Simulation summary

C6H4LiNO3 [C2/c]
functional: r2SCAN+rVV10
modulus of the nitrogen nuclear quadrupole coupling e²Qq/h: 1.70 MHz
highest NQR transition frequency for N: 1.33 MHz

ordered ZnTe0.5Se0.5 [P3m1], self-trapped electron
functional: r2SCAN+rVV10
remark: no self-trapped carrier was found
stabilisation energy of the self-trapped state: 0.00 eV

tetragonal FePd (001)/cubic BeS (110)
functional: r2SCAN+rVV10
shortest interatomic distance across the interface: 2.26 Å
interface dipole Δ: -0.118 eV

BaPdIrO6 [P312]
functional: r2SCAN
separation of the two highest valence bands in the VBM spin channel: 0.13 eV

Cs3MnZr7Cl20 [R-3c]
functional: r2SCAN+rVV10
E_f: -2.1 eV per atom

Fe4O5 [Cmcm]
functional: r2SCANh
remark: the magnetic order is undecided
maximum on-site magnetic moment: 3.76 μB
μ_0M_s: 0.60 T
min(E_non-FM) − EFM: -64 meV per magnetic atom

AsSe2 [C2], Br_Se, Wyckoff position 4c at (0.17, 0.79, 0.85)
functional: HSE06
(0/+1) thermodynamic transition level above the valence band edge: 1.13 eV
donor ionization energy (0/+1): 0.64 eV
acceptor ionization energy (-1/0): 1.57 eV
(-1/0) thermodynamic transition level below the conduction band edge: 0.20 eV

tetragonal TbPO4 (100)/tetragonal BaTe2 (101)
functional: r2SCAN+rVV10
work of separation (WoS): 0.93 J/m^2
shortest interatomic distance across the interface: 2.64 Å
interface dipole Δ: 0.53 eV

TiAgZnGa [P4mm]
functional: LAK
calculated band gap Eg: 0.0 eV

HgIn2NpBr6 [R3]
functional: r2SCAN+rVV10
E_f: -1.0 eV per atom

Ca3MgNi8 [R3m]
functional: r2SCAN
d ln M/d ln V: 2.72
bulk modulus: 107 GPa

monoclinic HfSe3 (001)/tetragonal BaTiO3 (100)
functional: r2SCAN+rVV10
work of separation (WoS): 0.48 J/m^2
shortest interatomic distance across the interface: 3.36 Å

Pr2MgNi2 [P4/mbm]
functional: r2SCAN
Pr RMS displacement per axis at 0 K: 0.039 Å
Mg RMS displacement per axis at 0 K: 0.063 Å
Ni RMS displacement per axis at 0 K: 0.055 Å

Ta2O5–BaO–TiO2–GeO2 glass (25 mol% Ta2O5, 38.7 mol% BaO, 21.2 mol% TiO2, 15 mol% GeO2)
functional: r2SCAN+rVV10
remark: a learned potential made the glass
dens.: 6.15 g/cm3

Sc3IrSi3 [Pnma], (103) surface
functional: r2SCAN
specific surface energy: 1.7 J/m^2

InNpVCl6 [P-31c]
functional: r2SCAN+U
EFG tensor eigenvalue Vzz for In: -1.35 ×10²¹ V/m²
ηQ(In): 0.00
modulus of the indium nuclear quadrupole coupling e²Qq/h: 25.2 MHz
highest NQR transition frequency for In: 4.20 MHz
EFG tensor eigenvalue Vzz for V: -0.21 ×10²¹ V/m²
ηQ(V): 0.00